Calculated properties

With PET-OMat-S (machine-learned potential), we obtain for Mn4CuS8 (space group F-43m, no. 216) (remark: not the ground state) a cell volume V (52 atoms) of 904.7 Å³ and a volume per atom of 17.40 Å³.

Calculations on Al4HfZrC5 (space group R3m) with MACE-MPA-0 (machine-learned potential) yield a cell volume V (hexagonal axes, Z = 3) of 398.6 Å³.

Calculations on K2CdPb (space group Cmcm) with PBEsol yield a cell volume V (16 atoms) of 599.7 Å³.

With r2SCAN+rVV10, we obtain for CeCl2F6 (space group Immm, no. 71) a cell volume V (Z = 2) of 291.1 Å³ and a volume per atom of 16.17 Å³.

Calculations on KNaLi6Pb2O8 (space group P1, no. 1) with PBEsol yield a cell volume V of 215.3 Å³ and a number of formula units Z of 1.

Calculations on AlGaB2Sb3As (space group Pm) with SevenNet-l3i5 (machine-learned potential) yield a cell volume V (8 atoms) of 179.9 Å³ and a volume per atom of 22.48 Å³.

Calculations on La6SbAs3P2 (space group C2/m, no. 12) with r2SCAN+rVV10 yield a cell volume V of 713.5 Å³ and a number of atoms in the cell of 24.

Calculations on MgHgSe2 (space group P-4m2, no. 115) with PBEsol yield a cell volume V of 110.0 Å³ and a number of atoms in the cell of 4.

Calculations on blue gold (AuIn2) with OFR2 yield a cell volume V (12 atoms) of 279.4 Å³.

With r²SCAN, we obtain for Lu (space group P63/mmc) a cell volume V (2 atoms) of 58.32 Å³.

Calculations on Sm2Th2UO10 (space group R-3m, no. 166) with r²SCAN yield a cell volume V (hexagonal axes, Z = 3) of 626.9 Å³.

Calculations on NbFeSi (space group Pnma) with r²SCAN yield a cell volume V of 166.4 Å³, a number of formula units Z of 4 and a volume per atom of 13.87 Å³.